DFT results

At the r2SCAN+rVV10 level, monoclinic AgSb4 (P2_1/c) shows an average Bader charge of Ag of -0.07 e and an average Bader charge of Sb of 0.02 e.

According to DFT-r2SCAN, Mn2ZrAl (Fm-3m) has an average Bader charge of Mn of -0.53 e, an average Bader charge of Zr of 0.94 e and an average Bader charge of Al of 0.13 e.

At the DFT-r2SCAN level, orthorhombic Sc2ZrZn8 (Immm) shows an average Bader charge of Sc of 1.47 e, an average Bader charge of Zr of 1.40 e and an average Bader charge of Zn of -0.54 e.

According to DFT-r2SCAN, orthorhombic Zr4PtZn3 (Pmm2) has an average Bader charge of Zr of 1.35 e, an average Bader charge of Pt of -2.03 e and an average Bader charge of Zn of -1.13 e.

According to DFT-r2SCAN, monoclinic CrRh6Ir2 (C2/m) has an average Bader charge of Cr of 1.03 e, an average Bader charge of Rh of -0.06 e and an average Bader charge of Ir of -0.33 e.

According to DFT-r2SCAN, tetragonal FeAu3 (P4/mmm) has an average Bader charge of Fe of 0.78 e and an average Bader charge of Au of -0.26 e.

At the DFT-r2SCAN level, YMg3Pt (P21/m) shows an average Bader charge of Y of 1.58 e, an average Bader charge of Mg of 0.74 e and an average Bader charge of Pt of -3.80 e.

According to DFT-r2SCAN, tetragonal Lu3Al2 (P4_2/mnm) has an average Bader charge of Lu of 1.05 e and an average Bader charge of Al of -1.57 e.

At the DFT-r2SCAN level, orthorhombic Sr3Pd4As4 (Immm) shows an average Bader charge of Sr of 1.43 e, an average Bader charge of Pd of -0.48 e and an average Bader charge of As of -0.60 e.

At the r2SCAN+rVV10 level, triclinic Rb2SnS3 (P-1) shows an average Bader charge of Rb of 0.83 e, an average Bader charge of Sn of 1.55 e and an average Bader charge of S of -1.07 e.

According to DFT-r2SCAN, tetragonal Sr2Pd4AuSn3 (P-4m2) has an average Bader charge of Sr of 1.44 e, an average Bader charge of Pd of -0.74 e, an average Bader charge of Au of -0.60 e and an average Bader charge of Sn of 0.22 e.

According to r2SCAN+rVV10, Ac2NBr3 (Ibam) has an average Bader charge of Ac of 2.09 e, an average Bader charge of N of -1.85 e and an average Bader charge of Br of -0.78 e.

At the DFT-r2SCAN level, rhombohedral RbIn3Cr2O8(OH)6 (R-3m) shows an average Bader charge of Rb of 0.89 e, an average Bader charge of In of 2.06 e, an average Bader charge of Cr of 2.20 e, an average Bader charge of O of -1.08 e and an average Bader charge of H of 0.61 e.

According to DFT-r2SCAN, trigonal ordered Cs1.5Rb0.5OsO4 (P-3m1) has an average Bader charge of Cs of 0.89 e, an average Bader charge of Rb of 0.88 e, an average Bader charge of Os of 2.30 e and an average Bader charge of O of -1.02 e.

According to r2SCAN+rVV10, monoclinic ordered Sr0.5Ca0.5At2 (P2/m) has an average Bader charge of Sr of 1.50 e, an average Bader charge of Ca of 1.50 e and an average Bader charge of At of -0.75 e.

According to DFT-r2SCAN, monoclinic Ca3NiAu (C2/m) has an average Bader charge of Ca of 1.18 e, an average Bader charge of Ni of -1.57 e and an average Bader charge of Au of -1.99 e.